(0 0 1) Ca$_{4}$InGe$_{4}$ surface in C2/c, terminated by half a plane of In over Ca; DFT (r2SCAN); E$_{surf}$ 0.87 J/m²